{"compound": "Rb2GeO3", "space_group": "P21/c", "method": "hybrid DFT (HSE06)", "calculated minimum direct band gap [eV]": 4.81, "calculated SOC-corrected band gap [eV]": 4.80}
{"compound": "C14H14O2S", "space_group": "Pc", "method": "hybrid DFT (HSE06)", "calculated minimum direct band gap [eV]": 4.82, "calculated SOC-corrected band gap [eV]": 4.78}
{"compound": "Li16Zn8Al16Se37S2", "space_group": "P1", "method": "hybrid DFT (HSE06)", "calculated minimum direct band gap [eV]": 3.21, "calculated SOC-corrected band gap [eV]": 3.17}
{"compound": "AcTa3O9", "space_group": "Pnma", "method": "hybrid DFT (HSE06)", "calculated minimum direct band gap [eV]": 4.30}
{"compound": "CH3Cl3Te", "space_group": "P21/c", "method": "hybrid DFT (HSE06)", "calculated minimum direct band gap [eV]": 4.06, "calculated SOC-corrected band gap [eV]": 3.88, "calculated smallest direct gap including spin–orbit coupling (SOC) [eV]": 3.97}
{"compound": "Ca3Sn2O7", "space_group": "Cmc21", "method": "hybrid DFT (HSE06)", "calculated minimum direct band gap [eV]": 4.49, "calculated SOC-corrected band gap [eV]": 4.45, "calculated smallest direct gap including spin–orbit coupling (SOC) [eV]": 4.49}
{"compound": "HgNp2I6", "space_group": "P-31m", "method": "hybrid DFT (HSE06)", "calculated minimum direct band gap [eV]": 2.47}
{"compound": "Ba3Ga2Bi4", "space_group": "C2/c", "method": "r2SCAN+rVV10", "calculated minimum direct band gap [eV]": 0.32, "calculated SOC-corrected band gap [eV]": 0.00}
{"compound": "Lu2Zr2O7", "space_group": "C2/m", "method": "hybrid DFT (HSE06)", "calculated minimum direct band gap [eV]": 5.94, "calculated SOC-corrected band gap [eV]": 5.81, "calculated smallest direct gap including spin–orbit coupling (SOC) [eV]": 5.92}
{"compound": "RbSr2NF2", "space_group": "P-3m1", "method": "r2SCAN+rVV10", "calculated minimum direct band gap [eV]": 1.49}
{"compound": "CsClO4", "space_group": "I-4", "method": "hybrid DFT (HSE06)", "calculated minimum direct band gap [eV]": 7.74}
{"compound": "CoAuS2", "space_group": "R-3m", "method": "hybrid DFT (HSE06)", "calculated minimum direct band gap [eV]": 2.70, "calculated SOC-corrected band gap [eV]": 1.19, "calculated smallest direct gap including spin–orbit coupling (SOC) [eV]": 2.69}
{"compound": "K6Ti2OS6", "space_group": "P21/c", "method": "r2SCAN+rVV10", "calculated minimum direct band gap [eV]": 2.83}
{"compound": "Pb2MnO4", "space_group": "P-421c", "method": "hybrid DFT (HSE06)", "calculated minimum direct band gap [eV]": 2.69, "calculated SOC-corrected band gap [eV]": 2.42}
{"compound": "Ge2Si2IBr", "space_group": "P3m1", "method": "hybrid DFT (HSE06)", "calculated minimum direct band gap [eV]": 1.26}
{"compound": "Sr4SnN4", "space_group": "P-1", "method": "hybrid DFT (HSE06)", "calculated minimum direct band gap [eV]": 1.76, "calculated SOC-corrected band gap [eV]": 1.67}